Calculated properties

B2 Ir2 Ti3 (space group #65) (wavelength: 633, thickness: 10) was studied in r2SCAN, from the optical spectrum, where its plasma energy of the free electrons equals 4.38 eV.
Al2 As2 In1 N1 (space group #119) was studied in PBEsol, where its formation energy equals -0.35 eV/atom.
Within r2SCAN, of the electrons alone, at long wavelengths, Cl2 Cs1 I3 (space group #38) is found to have a birefringence of 0.682 and a refractive index of 1.998.
P_S in Al2 S2 Se1 (space group #109) was studied in the study of a defect (r2SCAN+rVV10, against HSE06's band edges), where its defect's formation energy in mid-gap, under the growth that favours it equals 1.15 eV.